formula; symmetry; method; result
MgTm2Se4; Fd-3m; r2SCAN+rVV10; "Tm-projected mean phonon frequency 103 cm⁻¹; Mg-projected mean phonon frequency 233 cm⁻¹; Se-projected mean phonon frequency 143 cm⁻¹"
ordered Mg0.5Hg0.5Te; Pmn21; r2SCAN+rVV10; "Mg-projected mean phonon frequency 227 cm⁻¹; Hg-projected mean phonon frequency 58 cm⁻¹; Te-projected mean phonon frequency 101 cm⁻¹"
CoHoGe; Pnma; r2SCAN; "Ho-projected mean phonon frequency 106 cm⁻¹; Co-projected mean phonon frequency 164 cm⁻¹; Ge-projected mean phonon frequency 176 cm⁻¹"
Na2Ni(SeO4)2·2H2O; P-1; r2SCAN+U; "Na-projected mean phonon frequency 161 cm⁻¹; Ni-projected mean phonon frequency 212 cm⁻¹; H-projected mean phonon frequency 1699 cm⁻¹; Se-projected mean phonon frequency 335 cm⁻¹; O-projected mean phonon frequency 448 cm⁻¹"
U3O10H2; P-1; r2SCAN; "U-projected mean phonon frequency 154 cm⁻¹; O-projected mean phonon frequency 389 cm⁻¹; H-projected mean phonon frequency 1574 cm⁻¹"
MgTiN2; Pnma; r2SCAN; "Mg-projected mean phonon frequency 341 cm⁻¹; Ti-projected mean phonon frequency 314 cm⁻¹; N-projected mean phonon frequency 527 cm⁻¹"
ordered Mg0.25Cd0.25Zn0.5O; I-42m; r2SCAN; "Mg-projected mean phonon frequency 360 cm⁻¹; Cd-projected mean phonon frequency 125 cm⁻¹; Zn-projected mean phonon frequency 179 cm⁻¹; O-projected mean phonon frequency 436 cm⁻¹"
In4MnCuS8; R3m; r2SCAN; "Cu-projected mean phonon frequency 107 cm⁻¹; Mn-projected mean phonon frequency 165 cm⁻¹; In-projected mean phonon frequency 119 cm⁻¹; S-projected mean phonon frequency 238 cm⁻¹"
SrSbO2Cl; Cmcm; r2SCAN; "Sr-projected mean phonon frequency 127 cm⁻¹; Sb-projected mean phonon frequency 174 cm⁻¹; O-projected mean phonon frequency 413 cm⁻¹; Cl-projected mean phonon frequency 132 cm⁻¹"
Ca2BiTaO6; Cmc21; r2SCAN; "Ca-projected mean phonon frequency 211 cm⁻¹; Bi-projected mean phonon frequency 112 cm⁻¹; Ta-projected mean phonon frequency 182 cm⁻¹; O-projected mean phonon frequency 405 cm⁻¹"
Ga2Mn2Se5; P-3m1; r2SCAN+rVV10; "DOS-weighted average phonon frequency ω_av 147 cm⁻¹; Debye temperature from the first moment of the phonon density of states 282 K; largest phonon band gap 51 cm⁻¹; zero-point vibrational energy 27.3 meV/atom; c_V(298 K) 0.332 kJ/(kg K)"
YRhB4; Pbam; r2SCAN; "Y-projected mean phonon frequency 184 cm⁻¹; Rh-projected mean phonon frequency 190 cm⁻¹; B-projected mean phonon frequency 581 cm⁻¹"
TlFeBr3; Pnma; r2SCAN+U+rVV10; "Tl-projected mean phonon frequency 42 cm⁻¹; Fe-projected mean phonon frequency 144 cm⁻¹; Br-projected mean phonon frequency 104 cm⁻¹"
SrGa3B4O12; R32; r2SCAN; "Sr-projected mean phonon frequency 144 cm⁻¹; Ga-projected mean phonon frequency 203 cm⁻¹; B-projected mean phonon frequency 851 cm⁻¹; O-projected mean phonon frequency 499 cm⁻¹"
In2BaSe2S2; Cccm; r2SCAN+rVV10; "Ba-projected mean phonon frequency 83 cm⁻¹; In-projected mean phonon frequency 125 cm⁻¹; Se-projected mean phonon frequency 137 cm⁻¹; S-projected mean phonon frequency 224 cm⁻¹"
CoSnO3 (cobalt metastannate); R-3; r2SCAN+U; "Co-projected mean phonon frequency 199 cm⁻¹; Sn-projected mean phonon frequency 211 cm⁻¹; O-projected mean phonon frequency 448 cm⁻¹"